| crystal | symmetry | system | method | remark | result |
|---|---|---|---|---|---|
| anti-CdI2-type Ti2O | P-3m1, trigonal | ε_[1-100] = +2%, uniaxial | HSE | - | lowest q = 0 optical phonon frequency ν_opt (minus sign if imaginary) 176.6 1/cm |
| IrCuAl4 | R-3m, rhombohedral | - | MACE-MPA-0 (machine-learned potential) | - | lowest q = 0 optical phonon frequency ν_opt (minus sign if imaginary) 83.95 1/cm |
| TiGeO4 | I-4m2, tetragonal | biaxial ε∥ = -1%, (001) plane | GGA-PBEsol | - | lowest q = 0 optical phonon frequency ν_opt (minus sign if imaginary) 192.8 1/cm; directionally averaged lattice thermal conductivity κL at 300 K 19.29 W m-1 K-1; κph(300 K) perpendicular to the c axis 22.09 W m-1 K-1; c-axis κ_lat at 300 K 13.68 W m-1 K-1; orientation-averaged phonon thermal conductivity at 300 K for isotopically pure material 19.59 W m-1 K-1 |
| Pb3SnS2Se2 | Cmmm, orthorhombic | - | GGA-PBEsol | - | lowest q = 0 optical phonon frequency ν_opt (minus sign if imaginary) -65.86 1/cm |
| CaCdCu4O6 | Pmm2, orthorhombic | biaxial ε∥ = -3%, (100) plane | PET-OMAD-S (machine-learned potential) | - | lowest q = 0 optical phonon frequency ν_opt (minus sign if imaginary) 75.61 1/cm |
| HfNb2V3N6 | P312 | - | GGA-PBEsol | - | lowest q = 0 optical phonon frequency ν_opt (minus sign if imaginary) 151.3 1/cm |
| Ga3B2Sb5 | Imm2, orthorhombic | - | r²SCAN | - | lowest q = 0 optical phonon frequency ν_opt (minus sign if imaginary) 52.20 1/cm; directionally averaged lattice thermal conductivity κL at 300 K 26.50 W m-1 K-1; orientation-averaged phonon thermal conductivity at 300 K for isotopically pure material 27.19 W m-1 K-1 |
| AgBiF4 | I41/amd, tetragonal | - | r²SCAN+D4 | - | lowest q = 0 optical phonon frequency ν_opt (minus sign if imaginary) 65.95 1/cm; one-third of the trace of the high-frequency dielectric tensor 3.192; directionally averaged long-wavelength refractive index 1.787; double refraction (ne − no) 0.026 |
| rutile TiO2 | P42/mnm | - | r²SCAN | - | lowest q = 0 optical phonon frequency ν_opt (minus sign if imaginary) 76.83 1/cm |
| Cd2HgBe2Te5 | R3m | - | HSE | - | lowest q = 0 optical phonon frequency ν_opt (minus sign if imaginary) 22.69 1/cm |
| Sr2CoAuN | P4/mmm, tetragonal | - | r²SCAN | - | lowest q = 0 optical phonon frequency ν_opt (minus sign if imaginary) 49.01 1/cm |
| Ge4SnSSe4 | R3m | - | PET-MAD-S 1.6 (machine-learned potential) | doubtful: it relaxed to a cell whose proportions differ from the given one's by over 8% | lowest q = 0 optical phonon frequency ν_opt (minus sign if imaginary) 36.53 1/cm |
| Ag2HgSnSTe3 | Cm, monoclinic | - | PET-OMAD-S (machine-learned potential) | - | lowest q = 0 optical phonon frequency ν_opt (minus sign if imaginary) 13.95 1/cm |
| LaHS2 | P21/m, monoclinic | - | PET-MAD-S 1.6 (machine-learned potential) | - | lowest q = 0 optical phonon frequency ν_opt (minus sign if imaginary) 70.98 1/cm |
| ZrTa2C | Cmmm, orthorhombic | biaxial ε∥ = +1%, (001) plane | optPBE-vdW | - | lowest q = 0 optical phonon frequency ν_opt (minus sign if imaginary) 106.2 1/cm |
| NaTaF6 | Fm-3m, cubic | - | GGA-PBEsol | - | lowest q = 0 optical phonon frequency ν_opt (minus sign if imaginary) 21.51 1/cm; one-third of the trace of the high-frequency dielectric tensor 1.850; directionally averaged long-wavelength refractive index 1.360; double refraction (ne − no) 0.000 |